Calculated properties

r²SCAN shifted to the HSE06 gap gives AgGaSeS (space group I2<sub>1</sub>2<sub>1</sub>2<sub>1</sub>) a computed optical absorption onset relative to E<sub>g</sub> of 0.14 eV, an E<sub>onset</sub> (direct absorption, α = 10/μm) of 3.15 eV, an optical absorption coefficient for vertical transitions at a wavelength of 589 nm of 2.0 per μm and an ideal PCE at 0.5 μm absorber thickness (direct transitions only) of 21.9 %.
DFT-r2SCAN gives V4GaGe (space group P4/mmm) (+2% biaxial strain in the (001) plane, other dimensions held) a minimum optical phonon frequency ω<sub>min</sub> at the Γ point (imaginary modes negative) of 126.7 cm⁻¹.
DFT-r2SCAN predicts that Mn<sub>3</sub>RhS<sub>6</sub> (space group R-3) has a computed energy band gap of 0.0 eV.
DFT-r2SCAN gives TaMoNi<sub>6</sub> (space group Pmm2) an average imaginary part of the interband relative permittivity (800–2500 nm) of 40.
DFT-r2SCAN predicts that CaFe8As24 (space group Pm-3) (no spin) has a cell volume per atom of 17 Å³ per atom.
DFT-r2SCAN gives Mo<sub>5</sub>RuRhAl (space group Pmm2) an electron-phonon interaction constant lambda of 0.436 and an electron mean free path at 300 K of 4.936 nm.
r²SCAN+U+rVV10 gives K<sub>4</sub>MnBr<sub>6</sub> (space group R-3c) (at a temperature of 300 K) a phonon thermal conductivity in the a direction inside one 100 nm grain of 0.41 W/m-K, a single-grain lattice thermal conductivity κ<sub>l</sub> (b axis, 100 nm grain) of 0.41 W/m-K and a c-axis κ<sub>ph</sub> within one 100 nm crystallite of 0.58 W/m-K.
DFT-r2SCAN predicts that Ca<sub>2</sub>Ag<sub>5</sub>Zn<sub>2</sub> (space group P4/mmm) has a reflectivity for light of wavelength 450 nm of 76 %, a reflectivity for light of wavelength 550 nm of 78 %, a reflectivity for light of wavelength 633 nm of 82 % and a reflectivity for light of wavelength 650 nm of 83 %.
DFT-HSE06 predicts that the (110) surface of Pb<sub>2</sub>SnS<sub>3</sub> (space group Pmmn) (11.7 Å thick film) has a computed energy band gap of 1.4 eV.
DFT-r2SCAN predicts that a neutral B vacancy in Ti4BN2 (space group Cmcm) (42-atom cell) has a mean outward NN displacement Δr around the defect of -0.011 Å and a largest displacement of a host atom of 0.132 Å.
SevenNet-l3i5 (machine-learned potential) gives MgZn2O3 (space group Pmm2) an E<sub>form</sub> of -1.8 eV atom⁻¹.
DFT-r2SCAN predicts that Fe<sub>3</sub>Mn<sub>2</sub>Ni<sub>5</sub> (space group P3m1) (remark: doubtful: it includes the strain energy of another functional's geometry) has an E<sub>form</sub> of 0.2 eV atom⁻¹.
PET-OMat-S (machine-learned potential) predicts that AuPbBi (space group P3m1) has a cell volume per atom of 31 Å³ per atom.
r²SCAN+rVV10 predicts that the random-alloy phase of Pb<sub>0.933</sub>Ag<sub>0.067</sub>Te (space group Fm-3m) has a cell volume per atom of 33 Å³ per atom.
r²SCAN+rVV10 gives a 2D sheet of ordered W<sub>0.5</sub>Mo<sub>0.5</sub>Se<sub>0.5</sub>Te<sub>1.5</sub> (space group Pmn2<sub>1</sub>) (2 ML) a cleavage energy of 0.4 J/m2.
rVV10 gives Pt<sub>i</sub><sup>0</sup> in HfTa<sub>2</sub>Pt<sub>2</sub>S<sub>10</sub> (space group P-1) (30-atom simulation cell) a DOS within ~0.4 eV of E<sub>F</sub> of 0.329 states/eV per atom.